Calculated properties

La7Rh2Ge2 [Imm2]
functional: r2SCAN
energy above hull: 83 meV/atom
cohesive energy: 4.88 eV/atom
states at Fermi level: 0.79 per eV per atom
unenhanced Sommerfeld coefficient: 20.5 mJ/(mol K²)
density: 6.92 g/cm³

C2 Ga1 O1 Ti4 [P-6m2]
functional: PBEsol+DMFT
electronic heat capacity coefficient γ: 8.544 mJ/(mol K²)

CaAg2 intermetallic [Imma]
functional: r2SCAN
vibrational entropy (50 K): 22.8 J/(mol K)
vibrational entropy (100 K): 56.7 J/(mol K)
vibrational entropy (200 K): 102.6 J/(mol K)
vibrational entropy (298 K): 131.4 J/(mol K)
vibrational entropy (600 K): 183.0 J/(mol K)
vibrational entropy (1000 K): 220.8 J/(mol K)

nickel silver telluride NiAgTe [F-43m]
functional: PBEsol+DMFT
electronic heat capacity coefficient γ: 6.192 mJ/(mol K²)

Mo3 S2 Te4 [P3m1]
functional: r²SCAN+rVV10
energy above hull: 85 meV/atom
cohesive energy: 4.25 eV/atom
states at Fermi level: 0.14 per eV per atom
unenhanced Sommerfeld coefficient: 2.88 mJ/(mol K²)
density: 6.76 g/cm³
formation energy with spin-orbit coupling: -0.443 eV/atom

calcium cadmium germanide CaCdGe [P-62m]
functional: r2SCAN
energy above hull: 0.0 meV/atom
cohesive energy: 2.92 eV/atom
states at Fermi level: 0.04 per eV per atom
unenhanced Sommerfeld coefficient: 0.30 mJ/(mol K²)
density: 5.43 g/cm³

lithium cerium protactinium sulfide Li3Ce2PaS6 [C2/m]
functional: r2SCAN
energy above hull: 64 meV/atom
cohesive energy: 4.98 eV/atom
states at Fermi level: 0.51 per eV per atom
unenhanced Sommerfeld coefficient: 14.5 mJ/(mol K²)
density: 4.54 g/cm³
formation energy with spin-orbit coupling: -1.912 eV/atom

calcium rhodium boride Ca2Rh2B [C2/c]
functional: r2SCAN
energy above hull: 54 meV/atom
cohesive energy: 4.74 eV/atom
states at Fermi level: 0.30 per eV per atom
unenhanced Sommerfeld coefficient: 3.50 mJ/(mol K²)
density: 5.41 g/cm³